{"formula": "Pd6Sr2Sb", "sg": "C2/m", "xc": "DFT-r2SCAN", "elastic constant (C44) [GPa]": 22.4, "elastic constant (C55) [GPa]": 40.1, "elastic constant (C66) [GPa]": 32.5, "elastic constant (C15) [GPa]": 3.9, "elastic constant (C25) [GPa]": -5.2, "elastic constant (C35) [GPa]": 6.9}
{"formula": "RhFeZnO4", "sg": "Imma", "xc": "r²SCAN+U", "elastic constant (C11) [GPa]": 291, "elastic constant (C12) [GPa]": 132, "elastic constant (C13) [GPa]": 145, "elastic constant (C22) [GPa]": 315, "elastic constant (C23) [GPa]": 166, "elastic constant (C33) [GPa]": 248}